B1 Fe2 Li1 O5 (P2/m) | r2SCAN+U | unit cell volume: 168.8 Å³ | number of formula units Z: 2
Ba4Nb2WO12 (R3m) | r2SCANh | conventional cell volume (hexagonal axes, 57 atoms): 810.5 Å³
Sb4SeTe5 (Cm) | MACE-MPA-0 (machine-learned potential) | unit cell volume: 667.9 Å³ | number of formula units Z: 2
Cd3 O4 Zn1 (P-43m) | DFT (PBE) | cell volume V (8 atoms): 124.9 Å³
Gd1 Ni1 O2 (C2/m) | HSE06 hybrid DFT | conventional cell volume: 128.9 Å³ | number of formula units Z: 2 | volume per atom: 16.11 Å³
Al2 As1 P1 (P-4m2) | MACE-MPA-0 (machine-learned potential) | volume of the conventional unit cell: 87.77 Å³ | number of atoms in the cell: 4 | volume per atom: 21.94 Å³
dititanium nitride (Ti$_{2}$N) (Cmcm) | DFT (PBEsol) | unit cell volume: 298.6 Å³ | number of formula units Z: 8
Ag3 Ga3 Sn2 (Pmm2) | PET-OMAD-S (machine-learned potential) | unit cell volume: 156.3 Å³ | number of formula units Z: 1
strontium dihydride (SrH$_{2}$) (Fm-3m) | SCAN | cell volume (12 atoms): 200.0 Å³
In2 S1 Sn1 Te2 (P3m1) | HISS | volume of the conventional unit cell (Z = 1): 175.2 Å³
Ti9Mn3CN2 (P-3m1) | r2SCAN meta-GGA | volume of the unit cell (15 atoms): 212.7 Å³ | volume per atom: 14.18 Å³
Br4 K1 Sc1 (I4$_{1}$/a) | r2SCAN meta-GGA | unit cell volume (24 atoms): 858.2 Å³
Cr1 O6 Y2 Zn1 (P-1) | r2SCAN+U | cell volume (10 atoms): 111.8 Å³
elemental ruthenium (Ru) | r2SCAN meta-GGA | cell volume V (2 atoms): 26.98 Å³
Ag2 Rb1 S4 V1 (I-42m) | r2SCAN+rVV10 | unit-cell volume: 375.7 Å³ | number of atoms in the cell: 16
Zn2Sn2AsP3 (P3m1) | r2SCAN meta-GGA | unit-cell volume: 186.6 Å³ | number of atoms in the cell: 8
Ba1 Lu1 Se1 Sn2 Y1 (Pmmn) | r2SCAN+rVV10 | unit-cell volume (Z = 2): 349.2 Å³
InAl4N5 (I-4) | DFT (PBEsol) | unit-cell volume: 226.3 Å³ | number of atoms in the cell: 20
Co6 Ge5 Si1 Ti1 (P6mm) | DFT (PBEsol) | unit cell volume: 159.9 Å³ | number of atoms in the cell: 13
Al4 Fe1 Rh3 (P4/mmm) | r2SCAN meta-GGA | volume of the unit cell (8 atoms): 103.5 Å³ | volume per atom: 12.94 Å³
In3 La1 N6 Sc2 (P3m1) | r2SCAN meta-GGA | unit cell volume: 156.8 Å³ | number of formula units Z: 1
Cr3 Nb9 S16 (C2/m) | r2SCAN meta-GGA | unit-cell volume: 982.2 Å³ | number of atoms in the cell: 56 | volume per atom: 17.54 Å³
As2 Ga1 In4 N3 (R3m) | PET-MAD-S 1.6 (machine-learned potential) | unit cell volume (hexagonal axes): 575.3 Å³ | number of formula units Z: 3 | volume per atom: 19.18 Å³
S24 Ti13 (P-1) | r2SCAN meta-GGA | cell volume V (37 atoms): 712.6 Å³